monoclinic RaGdF₅ (space group C2/c, #15)
functional: r2SCAN
average on-site plus induced spin moment μ_s per Gd: 7 Bohr magnetons